DFT results

- ZnNa2I4 (Pnma, #62): r²SCAN+rVV10 cell volume V (28 atoms) 1014 Å³, volume per atom 36.20 Å³
- V3MgO4 (P-4m2, #115): r²SCAN volume of the conventional unit cell 78.08 Å³, number of formula units Z 1
- NbNaS2 (P6_3/mmc, #194): r²SCAN+rVV10 cell volume 140.7 Å³, number of formula units Z 2
- BeGeF6 (R-3): r²SCAN cell volume V (hexagonal axes, 24 atoms) 235.0 Å³, volume per atom 9.790 Å³
- Ga4In2PtPdLa2 (C222, #21): HISS unit cell volume 416.7 Å³, number of formula units Z 2, volume per atom 20.84 Å³
- In4MgS3 (P2/c): r²SCAN unit cell volume (Z = 2) 391.9 Å³
- GaSc2Y2N5 (R3m, #160): PET-OMAD-S (machine-learned potential) unit cell volume (hexagonal axes, 30 atoms) 360.5 Å³
- CGe13Si2 (P3m1): PBEsol volume of the unit cell 339.0 Å³, number of atoms in the cell 16
- Sm6Ge2OsS14 (P3, #143): r²SCAN volume of the conventional unit cell (23 atoms) 500.7 Å³
- Cu2Ag3 (P-3m1, #164): PET-MAD-S 1.6 (machine-learned potential) conventional cell volume 82.25 Å³, number of formula units Z 1
- Nb2Fe (I4/mcm): LDA unit cell volume (Z = 4) 177.9 Å³
- IrFeRbAs2 (I-4m2, #119): HSEsol (remark: doubtful: it relaxed to a cell whose proportions differ from the given one's by over 8%) unit cell volume 212.9 Å³, number of atoms in the cell 10
- IrSbSe (Pmn2_1, #31): BEEF-vdW volume of the conventional unit cell 130.1 Å³, number of formula units Z 2, volume per atom 21.69 Å³
- NiCoIrSi6 (P3m1, #156): PBEsol conventional cell volume 121.9 Å³, number of formula units Z 1
- Ir3CoLa2 (R-3m, #166): PBEsol unit cell volume (hexagonal axes) 319.8 Å³, number of atoms in the cell 18
- ScLu2Rb3Po6 (C2/m, #12): LC-ωPBE unit cell volume (24 atoms) 895.9 Å³